formula	space group	case	functional	remark	result
Bi2PrO4I	P4/mmm, #123	conduction electrons	r2SCAN + spin-orbit coupling	-	S at carrier concentration 1e+18 cm⁻³ and T = 900 K -482 μV K⁻¹; S at carrier concentration 1e+19 cm⁻³ and T = 900 K -287 μV K⁻¹; S at carrier concentration 1e+20 cm⁻³ and T = 900 K -116 μV K⁻¹
tetragonal GaAgS2	-	+3.6% (100) biaxial strain	SCAN	-	me* 0.16 m_0
BaLaMgNbO6	F-43m	-	r2SCAN	-	maximum electronic contribution to the Pockels coefficient 1.26 pm/V; refractive index 2.16
Cu2NiCa	R-3m, #166	-	r2SCAN	-	intrinsic resistivity at 300 K 16.0 μΩ cm
IrSi3As3	Pmn2_1, #31	-	r2SCAN	-	shear modulus G 76.8 GPa; Young's modulus (Y) 188 GPa
Pd9FeSc2	P4/mmm, #123	-	r2SCAN	-	site-projected magnetic moment of Sc -0.03 Bohr magnetons; site-projected magnetic moment of Fe 3.60 Bohr magnetons
SnSc4SbN2	P-6m2, #187	-	r2SCAN	-	enthalpy of formation -1.41 eV atom⁻¹
SnPt7Sb2	I4/mmm, #139	-	r2SCAN	-	hyperbolic window width 0.00 eV; mean interband ε″ (800–2500 nm) 59
La2GeSe	Pmmn, #59	-	r2SCAN+rVV10	-	principal EFG component Vzz at the Ge site 2.67 ×10²¹ V/m²; EFG asymmetry (Ge) 0.05; Ge quadrupolar coupling magnitude 12.6 MHz; maximum germanium nuclear quadrupole resonance (NQR) frequency 2.11 MHz; principal EFG component Vzz at the Se site 1.61 ×10²¹ V/m²; EFG asymmetry (Se) 0.38
Al2Ag2GeO6	C2/m, #12	hole carriers	HSE06 + spin-orbit coupling	-	maximum power factor divided by relaxation time at 300 K 12 ×10¹⁰ W/(m K² s); maximum power factor divided by relaxation time at 600 K 24 ×10¹⁰ W/(m K² s); maximum power factor divided by relaxation time at 900 K 34 ×10¹⁰ W/(m K² s)
RhMgCa2O6	R-3, #148	-	PBEsol	not the ground state	net spin moment 0.00 μB/atom
anosovite-type Ta3N5	-	vanadium incorporated on the tantalum sublattice (site 2 of 2), substitution level 1/18	HSE06	-	substitutional energy 1.67 eV
KTe3O6F	R-3, #148	-	r2SCAN+rVV10	-	calculated band gap Eg 3.60 eV
Bi11Mg12Ba6Sb	P31m, #157	(10-10) slab	r2SCAN	-	surface formation energy 0.53 J/m^2
Al2Ir2NiFeV2	P-4m2, #115	-	r2SCAN	-	mean Bader atomic volume of vanadium 9.2 Å^3; mean Bader atomic volume of iron 12.9 Å^3; mean Bader atomic volume of nickel 13.5 Å^3; mean Bader atomic volume of iridium 24.5 Å^3; mean Bader atomic volume of aluminum 5.2 Å^3
SrFeF5	P21/c	-	r2SCAN+U	-	average Bader charge of Sr 1.75 e; average Bader charge of Fe 2.15 e; average Bader charge of F -0.78 e
GaSb2O6	P42/mnm	-	r2SCAN	-	Sb quadrupolar coupling magnitude 58.4 MHz; maximum antimony nuclear quadrupole resonance (NQR) frequency 15.4 MHz
ordered Cs2AuAs0.5P0.5	Amm2, #38	-	r2SCAN	-	hole effective mass (harmonic mean over directions) 0.896 m_0
Ca3ZnGe5O14	P321	holes	r2SCAN + spin-orbit coupling	The holes are so heavy that they may hop rather than move in bands, which the calculation assumes	S at carrier concentration 1e+18 cm⁻³ and T = 900 K 815 μV K⁻¹; S at carrier concentration 1e+19 cm⁻³ and T = 900 K 616 μV K⁻¹; S at carrier concentration 1e+20 cm⁻³ and T = 900 K 417 μV K⁻¹; S at carrier concentration 1e+21 cm⁻³ and T = 900 K 214 μV K⁻¹
AuLa4	I4/m, #87	-	r2SCAN	-	mean interband ε″ (800–2500 nm) 46
SrZrO3	Pnma	Sr vacancy	r2SCAN with HSE06 band edges	further charges may be stable	(+2/-1) thermodynamic transition level above the valence band edge 0.73 eV; (+2/-1) thermodynamic transition level below the conduction band edge 4.58 eV; (-1/-2) thermodynamic transition level above the valence band edge 1.02 eV; (-1/-2) thermodynamic transition level below the conduction band edge 4.29 eV
SrPd3Al2	P6/mmm	-	r2SCAN	-	enthalpy of formation -0.86 eV atom⁻¹
InBi3O6	R-3, #148	-	r2SCAN with HSE06 band edges	-	n-type doping limit (E_CBM − EF) 1.11 eV
URb2GeTe4	P2/m, #10	-	r2SCAN+rVV10	-	per-atom electron population of the occupied Rb(4p) states 6.0; normalized first moment of the occupied Rb 4p projected density of states about the VBM -11.66 eV; per-atom electron population of the occupied U(6d) states 2.4; per-atom electron population of the occupied U(5f) states 2.9; normalized first moment of the occupied U 5f projected density of states about the VBM -0.78 eV; per-atom electron population of the occupied Ge(4s) states 1.9
amorphous LaAlO3	-	interstitial B, mean over sites, Fermi level at the valence band's top, against α-rhombohedral B	r2SCAN	the same calculation in HSE06 failed its lab check; a learned potential made the glass	defect formation energy (q = +3) -7.41 eV; defect formation energy (q = +2) -4.01 eV; defect formation energy (q = +1) -1.28 eV
Cu5Au	Cm	-	r2SCAN	-	mean Bader atomic volume of copper 11.6 Å^3; mean Bader atomic volume of gold 17.4 Å^3
ordered AlSnSe1.5S0.5	Fmm2, #42	-4.5% [010] uniaxial strain, lateral dimensions fixed	PBEsol	-	lowest zone-centre optic mode frequency (negative when imaginary) 47.97 1/cm
CrFrBr3	C2/m, #12	-	r2SCAN+U+rVV10	-	Curie temp. 24 K; mean-field critical temperature 113 K; paramagnetic Curie temperature θp -113 K; spin wave (SW) bandwidth WSW 15 meV
BiK2LiBr6	R3, #146	-	WC	-	lowest zone-centre optic mode frequency (negative when imaginary) 25.97 1/cm
YRhCuZn	F-43m	-	HSE06	-	lowest zone-centre optic mode frequency (negative when imaginary) 87.13 1/cm
Li2WBr6	R-3	-	r2SCAN+U+rVV10	-	principal EFG component Vzz at the Li site -0.006 ×10²¹ V/m²; EFG asymmetry (Li) 0.00; Li quadrupolar coupling magnitude 0.0060 MHz; maximum lithium nuclear quadrupole resonance (NQR) frequency 0.003 MHz; principal EFG component Vzz at the W site 30.2 ×10²¹ V/m²; EFG asymmetry (W) 0.00
IrSrSi3	I4mm, #107	-	r2SCAN	-	D(EF) with spin-orbit interaction 0.36 per eV per atom